Computed values

Al2TaNbO8 [Cm, monoclinic] was studied in PBEsol, where its unit cell volume equals 282.3 Å³ and its number of formula units Z equals 2.

Within r2SCAN, BaSrTiS4 [I4mm, tetragonal] is found to have a unit cell volume (Z = 2) of 345.2 Å³.

Within PET-OMat-S (machine-learned potential), RuFe3Sn4 [R3, rhombohedral] is found to have a unit cell volume (hexagonal axes, Z = 3) of 413.1 Å³.

YAgS2 [P2/m, monoclinic] was studied in PET-OMat-S (machine-learned potential), where its unit cell volume equals 188.7 Å³ and its number of atoms in the cell equals 8.

Fr2AgBiBr3Cl3 [Fmm2, orthorhombic] was studied in r2SCAN, where its unit cell volume (Z = 4) equals 1378 Å³.

NaI [Fm-3m, cubic] was studied in PET-OMAD-S (machine-learned potential), where its unit cell volume (8 atoms) equals 263.2 Å³.

Within r2SCAN, KAg3Au2 [P6/mmm, hexagonal] is found to have a unit cell volume (Z = 1) of 130.1 Å³.

KSnF3 [Pm-3m, cubic] was studied in PBEsol, where its unit cell volume (5 atoms) equals 100.5 Å³.

Within r2SCAN, Zr4Re2N [Fd-3m, cubic] is found to have a unit cell volume of 1916 Å³ and a number of atoms in the cell of 112.

Within HSE06, BaAlGeN3 [Pmn2_1, orthorhombic] is found to have a unit cell volume (24 atoms) of 326.2 Å³.

Within PBEsol, Y3Co2Pb3 [C2/m] is found to have a unit cell volume of 363.1 Å³ and a number of atoms in the cell of 16.

Within r2SCAN, Zn3Al24O40 [Cm, monoclinic] is found to have a unit cell volume of 1258 Å³ and a number of formula units Z of 2.

SiGe5C4 [Cm, monoclinic] was studied in GFN1-xTB (tight binding) (remark: doubtful: it relaxed to a cell whose proportions differ from the given one's by over 8%), where its unit cell volume equals 285.4 Å³ and its number of atoms in the cell equals 20.

Within r2SCAN, Al4Ge3O12 [I222, orthorhombic] is found to have a unit cell volume (76 atoms) of 740.2 Å³.

Within r2SCAN, Zr4Nb2Ga3C3 [C2/c, monoclinic] is found to have a unit cell volume (Z = 4) of 766.6 Å³ and a volume per atom of 15.97 Å³.

MgZn2-type ScOs2 was studied in PBEsol, where its unit cell volume (12 atoms) equals 194.6 Å³ and its volume per atom equals 16.22 Å³.